DFT results

trigonal ReNb2S2Se4 in P3m1 by rVV10 -> volume of the conventional unit cell 191.4 Å³, number of formula units Z 1
tetragonal TaNbNi3 in P4mm by PET-OMat-S (machine-learned potential) -> volume of the conventional unit cell 138.0 Å³, number of formula units Z 2
In4SbAs3 in P-43m by DFT-PBEsol -> volume of the conventional unit cell 236.7 Å³, number of atoms in the cell 8
hexagonal TiCo6Ge6 in P6/mmm by DFT-PBE -> volume of the conventional unit cell 169.0 Å³, number of atoms in the cell 13
A15 Mo3Ga in Pm-3n by DFT (r2SCAN) -> volume of the conventional unit cell 120.5 Å³, number of formula units Z 2, volume per atom 15.06 Å³
hexagonal WGe in P-6m2 by DFT-PBE -> volume of the conventional unit cell 32.29 Å³, number of atoms in the cell 2
orthorhombic Rb3NbS2Te2 in Fmm2 by DFT (r2SCAN) -> volume of the conventional unit cell 1252 Å³, number of atoms in the cell 32
orthorhombic PbMg15Se8S8 in Fmm2 by r2SCANh -> volume of the conventional unit cell (128 atoms) 3199 Å³
tetragonal Ti2TaNbMo12 in I4/mmm by DFT-PBEsol -> volume of the conventional unit cell 496.8 Å³, number of atoms in the cell 32
monoclinic Gd2MoO5 in C2/m by DFT (r2SCAN) -> volume of the conventional unit cell 1745 Å³, number of atoms in the cell 128, volume per atom 13.63 Å³
Mg4Te3S in Amm2 by SOGGA -> volume of the conventional unit cell 500.4 Å³, number of atoms in the cell 16, volume per atom 31.27 Å³
rhombohedral MgCdSSe in R3m by SevenNet-0 (machine-learned potential) -> volume of the conventional unit cell (hexagonal axes) 635.5 Å³, number of formula units Z 6
rhombohedral Sn3Ge3Si2 in R3m by hybrid DFT (HSE06) -> volume of the conventional unit cell (hexagonal axes) 635.6 Å³, number of atoms in the cell 24, volume per atom 26.48 Å³
Li4NbAg3O8 in C2/m by revPBE -> volume of the conventional unit cell (32 atoms) 376.1 Å³, volume per atom 11.75 Å³
L12 VRh3 by DFT (r2SCAN) -> volume of the conventional unit cell 53.76 Å³, number of atoms in the cell 4, volume per atom 13.44 Å³
orthorhombic Cs4MnFe3O8 in P21212 by hybrid DFT (HSE06) -> volume of the conventional unit cell (Z = 2) 585.9 Å³